DFT results

Bi1 Ca1 O6 Ru1 (No. 163) by r2SCAN shifted to the HSE06 gap => computed onset above band gap 0.19 eV, onset of direct absorption at 10 per μm 2.36 eV, direct absorption at 589 nm 0.00 per μm, efficiency of an ideal solar cell 0.5 μm thick by direct absorption 16.7 %